First-principles data

PBE gives Hf3ZrSi4S4 (I4mm) a volume of the unit cell of 404.9 Å³ and a number of atoms in the cell of 24.
revTPSS predicts that SrPbTi2O6 (P4/mmm) has a cell volume of 122.3 Å³, a number of atoms in the cell of 10 and a volume per atom of 12.23 Å³.
r2SCAN predicts that Zr3Ir (I-42m) has a unit cell volume (32 atoms) of 665.3 Å³ and a volume per atom of 20.79 Å³.
optB88-vdW gives tetragonal CuS (P4_2/mmc, No. 131) a volume of the conventional unit cell of 74.52 Å³, a number of atoms in the cell of 4 and a volume per atom of 18.63 Å³.
PBE+D3 predicts that orthorhombic K3BiS4 (Cmc2_1, No. 36) (remark: doubtful) has a unit cell volume of 939.3 Å³ and a number of atoms in the cell of 32.
r2SCAN predicts that hexagonal Ni3Ga2Ge (P6_3/mmc, No. 194) has a volume of the unit cell (12 atoms) of 166.0 Å³ and a volume per atom of 13.83 Å³.
PBE predicts that cubic NaFeAlH6 (F-43m, No. 216) has a unit-cell volume of 308.5 Å³ and a number of formula units Z of 4.
MACE-MPA-0 (machine-learned potential) gives rhombohedral MnCr2SnO6 (R3, No. 146) a unit-cell volume (hexagonal axes, 30 atoms) of 339.4 Å³ and a volume per atom of 11.31 Å³.
LDA predicts that tetragonal MoZn3 (P4/mmm, No. 123) has a unit cell volume (Z = 1) of 54.24 Å³ and a volume per atom of 13.56 Å³.
PET-OMat-S (machine-learned potential) gives hexagonal ScZnGa (P-62m, No. 189) a unit cell volume of 159.7 Å³ and a number of atoms in the cell of 9.
MACE-MPA-0 (machine-learned potential) gives monoclinic GaAlO3 (C2/m, No. 12) a unit cell volume (20 atoms) of 207.9 Å³.
PBEsol predicts that triclinic Ba4Ca4GaSn3 (P1, No. 1) has a unit cell volume (Z = 1) of 437.4 Å³.
PBEsol predicts that tetragonal Sc5IrZn4 (P4/mmm, No. 123) has a volume of the conventional unit cell of 176.1 Å³, a number of atoms in the cell of 10 and a volume per atom of 17.61 Å³.
r2SCAN predicts that monoclinic K4AuICl2 (P2/m, No. 10) has a unit cell volume of 286.5 Å³ and a number of atoms in the cell of 8.
SevenNet-l3i5 (machine-learned potential) predicts that cubic Ni2Sn (Fd-3m, No. 227) has a cell volume V (24 atoms) of 339.8 Å³.
PET-MAD-S 1.6 (machine-learned potential) gives monoclinic Sr3CaZr4O12 (Pm, No. 6) a volume of the unit cell (20 atoms) of 272.6 Å³.
HSE12s gives TiAl2 (Cmmm) a unit-cell volume (12 atoms) of 187.7 Å³.
r²SCAN+U+rVV10 predicts that spinel MnRh2O4 has a unit cell volume (56 atoms) of 637.8 Å³.
r2SCAN gives rhombohedral NaIn4I5 (R-3m, No. 166) a unit-cell volume (hexagonal axes, 30 atoms) of 1224 Å³.
r²SCAN+rVV10 predicts that cubic ordered Si0.75Ge0.25C (Pm-3m, No. 221) has a volume of the unit cell of 69.65 Å³ and a number of atoms in the cell of 8.
vdW-DF2 predicts that NbS2 (R3m) has a cell volume (hexagonal axes) of 589.6 Å³ and a number of formula units Z of 9.
HSE06 gives GeS2 (I-42d) a conventional cell volume of 295.0 Å³ and a number of atoms in the cell of 12.
PET-MAD-S 1.6 (machine-learned potential) predicts that SiC (P4122) has a conventional cell volume (8 atoms) of 88.45 Å³.
r2SCAN gives orthorhombic Sr2Pt8P (Amm2, No. 38) a unit cell volume (Z = 2) of 409.6 Å³ and a volume per atom of 18.62 Å³.